Computed values

We ran hybrid DFT (HSE06) on a defect pair of a B-on-N antisite and a N vacancy (B_N–V_N) in hexagonal BN (remark: B_N(+1) may not be converged) and found that its binding energy of the complex for Fermi energy at the valence band edge (positive means attraction) is 0.23 eV.

When K2PtSe2 [Immm] (at 300 K) is calculated with r2SCAN+rVV10, the median group velocity of heat-carrying phonons along the direction of lowest thermal conductivity is 1.3 km s⁻¹ and the median lifetime of heat-carrying phonons along the direction of lowest thermal conductivity is 16 ps.

We ran DFT (PBEsol) on YZrC2 [P4/mmm] (on the lattice of YZrN2) and found that its ρ(300 K) is 7.4 μΩ-cm.

When ZnIn₅S₈ [F-43m, No. 216] is calculated with DFT (r2SCAN), the Drude plasma frequency is 2.9 eV, the rms Fermi velocity √⟨v_F²⟩ is 0.60 ×10⁶ m/s, the logarithmic average phonon frequency ω_log is 14 meV, the Allen–Dynes root-mean-square phonon frequency ω2 is 22 meV, the λ⟨(ħω)²⟩ is 250 meV² and the phonon energy at which the cumulative electron-phonon coupling λ(ω) reaches half its total is 18 meV.

We ran r2SCAN+U+rVV10 on CsCrH₂F₆ [C2/c, No. 15] and found that its effective mass of electrons is 20.00 m0.

When CaGe4O9 [C2] is calculated with rigid-ion Morse (force field), the Hill shear modulus is 45.40 GPa, the VRH Young's modulus is 119.7 GPa, the VRH Poisson's ratio is 0.318, the longitudinal sound velocity vl (polycrystalline) is 6.219 km s⁻¹, the polycrystalline shear wave velocity is 3.212 km s⁻¹ and the Debye temperature derived from elastic moduli is 457.8 K.

When RbCaVF6 [Imma] is calculated with hybrid DFT (HSE06), the magnitude of the largest V magnetic moment within atomic spheres is 1.52 μ_B.

We ran r2SCANh on Cu₂ZnSiS₄ [Pmn2₁, No. 31] and found that its theoretical bandgap energy is 2.53 eV. Measurements on it find a band gap of 3.04 eV (orthorhombic, wurtzite-derived).

We ran DFT (r2SCAN) on orthorhombic Bi₂SiO₅ [Cmc2₁, No. 36] and found that its electronic dielectric constant is 4.56, its frequency of the lowest Γ-point optical mode is 54 cm^-1, its highest optical phonon frequency for q → 0 including the nonanalytic term is 1076 cm^-1 and its average frequency of the IR-active modes is 80 cm^-1.

We ran r2SCAN+rVV10 on C₇H₁₃NO₂ [P-1, No. 2] and found that its per-atom electron population of the occupied N(2p) states is 4.0 and its VBM-referenced center of mass of the occupied N 2p partial DOS is -6.83 eV.

When CaRh₆GeAs₃ [P-6m2, No. 187] is calculated with DFT (r2SCAN), the interband contribution to ε2 at 3 eV is 14 and the interband contribution to ε2 at 5 eV is 7.5.

When CsPaMoO₆ [Imma, No. 74] is calculated with DFT (r2SCAN), the average atomic basin volume of cesium from Bader analysis is 39.8 Å³, the average atomic basin volume of protactinium from Bader analysis is 15.8 Å³, the average atomic basin volume of molybdenum from Bader analysis is 8.4 Å³ and the average atomic basin volume of oxygen from Bader analysis is 15.9 Å³.